{"formula": "strontium calcium copper fluoride SrCaCu2F8", "sg": "I-4", "case": "temperature: 300 K", "xc": "r²SCAN", "phonon frequency below which 50% of the heat is carried for a grain size of 100 nm [1/cm]": 55, "phonon frequency below which 90% of the heat is carried for a grain size of 100 nm [1/cm]": 192}
{"formula": "Hg2InBr", "sg": "Cmcm", "xc": "r²SCAN+rVV10", "normalized first moment of the occupied Br 4p projected density of states about EF [eV]": -3.83}
{"formula": "KSrZnF6", "sg": "Imma", "xc": "r²SCAN", "electron mass parallel to the c-axis [m₀]": 5.4, "electron effective mass me* along the b direction [m₀]": 23}
{"formula": "palladium aluminum oxide PdAlO2", "sg": "P6_3/mmc", "case": "lattice fixed to that of PdGaO2", "xc": "PBEsol+DMFT", "highest long-lived on-site d-electron moment in the paramagnetic (PM) phase [μ_B]": 0.095, "highest instantaneous on-site magnetic moment of the d electrons [μ_B]": 0.886, "quasi-particle mass in units of the bare band mass": 1.322}
{"formula": "zinc indium silicide Zn3InSi", "sg": "I4mm", "xc": "r²SCAN", "E_form [eV/atom]": 0.12}
{"formula": "amorphous Si58Al33Ti9 oxide", "xc": "r²SCAN+rVV10", "remark": "a learned potential made the glass", "harmonic heat capacity at 500 K [J/g·K]": 0.965, "harmonic heat capacity at 600 K [J/g·K]": 1.02}
{"formula": "LaScIr2Ga2", "sg": "P-3m1", "xc": "r²SCAN", "abs. cross section per particle volume (small sphere in water, 400–700 nm) [μm²/μm³]": 18, "abs. cross section per particle volume (small sphere in water, 700–1350 nm) [μm²/μm³]": 5.4}
{"formula": "barium cadmium iridium oxide Ba3CdIrO6", "sg": "R-3c", "xc": "r²SCAN shifted to the HSE06 gap", "RI (long-wavelength limit)": 2.41, "optical permittivity ε_opt": 5.82, "long-wavelength refractive-index anisotropy": 0.639, "optical anisotropy Δn (589 nm)": 1.650, "direct absorption onset at α = 1 μm⁻¹ [eV]": 1.45, "computed absorption onset energy minus bandgap [eV]": 0.17}
{"formula": "diamond cubic silicon", "sg": "Fd-3m", "case": "Pt substitutional, in the growth environment that most promotes this defect", "xc": "r²SCAN with HSE06 band edges", "defect formation energy with EF halfway between the VBM and CBM [eV]": 1.55}
{"formula": "strontium magnesium arsenide Sr2MgAs2", "sg": "Cmc2_1", "xc": "MACE-MPA-0 (machine-learned potential)", "average volume per atom [Å³ per atom]": 28.9}
{"formula": "intermetallic Nb5Rh4Au", "sg": "P4/mmm", "xc": "r²SCAN", "product of resistivity and electron mean free path along the least favourable axis [×10⁻¹⁶ Ω m²]": 12.0}
{"formula": "LiSc4Co2", "sg": "R-3m", "xc": "GGA-PBEsol", "remark": "without LO-TO splitting", "highest-frequency Γ mode without LO–TO splitting [1/cm]": 428}